PET-OMat-S (machine-learned potential) predicts that TiNbMo$_{4}$ (Cmmm) has a volume of the unit cell (12 atoms) of 194.3 Å³ and a volume per atom of 16.19 Å³.
PET-OMat-S (machine-learned potential) gives InGa$_{2}$As$_{3}$ (I-4m2) a unit cell volume (12 atoms) of 308.5 Å³ and a volume per atom of 25.71 Å³.
DFT (PBE) gives NiAgCo$_{2}$ (P4mm) a unit-cell volume of 50.53 Å³, a number of atoms in the cell of 4 and a volume per atom of 12.63 Å³.
DFT (LDA) gives Ba$_{8}$O$_{7}$ (Fm-3m) a unit cell volume (Z = 4) of 1285 Å³.
DFT (r2SCAN) gives KCdAu3(CN)6 (C2) a unit cell volume (34 atoms) of 671.5 Å³.
hybrid DFT (HSE06) gives Nb$_{6}$RhGa (Pm-3) a unit cell volume (8 atoms) of 135.5 Å³.
r2SCAN+rVV10 gives cesium lead trichloride (CsPbCl$_{3}$) (Cmcm) a unit cell volume of 655.8 Å³ and a number of atoms in the cell of 20.
optB88-vdW gives TiIrRhIn (I-4m2) a unit cell volume of 128.4 Å³ and a number of atoms in the cell of 8.
rev-vdW-DF2 gives La4O4IBr3 (I4mm) a cell volume V of 544.5 Å³, a number of formula units Z of 2 and a volume per atom of 22.69 Å³.
rVV10 gives VSnS$_{4}$ (C2/m) a volume of the unit cell (12 atoms) of 250.9 Å³.
DFT (r2SCAN) predicts that thortveitite-type scandium disilicate has a volume of the conventional unit cell of 253.0 Å³ and a number of atoms in the cell of 22.
DFT (r2SCAN) predicts that Y$_{2}$CS (R-3m) has a unit cell volume (hexagonal axes) of 228.6 Å³ and a number of formula units Z of 3.
hybrid DFT (HSE06) predicts that Hf$_{3}$ZrNb$_{2}$V$_{2}$N$_{8}$ (P1) has a cell volume V of 173.5 Å³ and a number of formula units Z of 1.
hybrid DFT (HSE06) predicts that Pb$_{4}$MgS$_{5}$ (R-3m) has a cell volume (hexagonal axes, 30 atoms) of 741.7 Å³.
r2SCAN+rVV10 predicts that PKU-5 (Al4B6O15) has a conventional cell volume (hexagonal axes) of 725.2 Å³ and a number of formula units Z of 3.
PET-MAD-S 1.6 (machine-learned potential) predicts that Pb3S2Se (P-3m1) has a cell volume V (6 atoms) of 166.0 Å³.
mBEEF gives Rb$_3$KSeTe (R3m) a cell volume V (hexagonal axes, 18 atoms) of 846.0 Å³.
PET-OMat-S (machine-learned potential) gives Ti$_{4}$NiCo (P4/mmm) a volume of the conventional unit cell (6 atoms) of 86.75 Å³ and a volume per atom of 14.46 Å³.
optB86b-vdW predicts that Rb$_{5}$O (P-6) has a conventional cell volume of 2106 Å³ and a number of formula units Z of 6.
DFT (PBEsol) predicts that Cu2SiS3 (Imm2) has a volume of the unit cell (12 atoms) of 204.9 Å³.
MACE-MPA-0 (machine-learned potential) gives LuIr4Au (F-43m) a unit cell volume (Z = 4) of 407.7 Å³ and a volume per atom of 16.99 Å³.
PET-OMAD-S (machine-learned potential) gives BaZnOS (Pca21) a unit-cell volume (16 atoms) of 329.1 Å³ and a volume per atom of 20.57 Å³.
DFT (r2SCAN) gives Ga$_{2}$BP$_{3}$ (Imm2) a unit cell volume (Z = 2) of 204.5 Å³.
DFT (r2SCAN) gives La6Gd2O11 (P63mc) a unit cell volume of 660.8 Å³ and a number of formula units Z of 2.
DFT (r2SCAN) gives Ti$_{5}$TaC$_{3}$ (C2/m) a volume of the conventional unit cell of 477.7 Å³, a number of atoms in the cell of 36 and a volume per atom of 13.27 Å³.
PET-OMAD-S (machine-learned potential) gives Tl2GeI4 (I4/mmm) a unit cell volume (Z = 2) of 552.0 Å³.
DFT (r2SCAN) predicts that K2MoF6 (P-3m1) has a cell volume of 133.8 Å³ and a number of formula units Z of 1.
r2SCAN+rVV10 predicts that Tl3Sm2HoTe6 (C2/m) has a cell volume of 830.4 Å³ and a number of formula units Z of 2.
DFT (PBEsol) predicts that Y$_{2}$PdAu$_{3}$Ga$_{4}$ (P-4m2) has a cell volume V of 188.5 Å³, a number of formula units Z of 1 and a volume per atom of 18.85 Å³.
DFT (PBEsol) predicts that CrTiSiC3 (P3m1) has a cell volume V of 67.59 Å³ and a number of atoms in the cell of 6.
DFT (r2SCAN) predicts that yttrium pyrogermanate (Y$_{2}$Ge$_{2}$O$_{7}$) (P-1) has a conventional cell volume of 564.5 Å³, a number of atoms in the cell of 44 and a volume per atom of 12.83 Å³.
DFT (r2SCAN) predicts that SrIrO3 (Cmcm) has a volume of the unit cell of 245.8 Å³ and a number of formula units Z of 4.